B4CN2 in Imma; DFT-r2SCAN; logarithmically averaged phonon energy ħω_log 78.2 meV; electron–phonon coupling constant times mean square phonon energy in r2SCAN 2411 meV²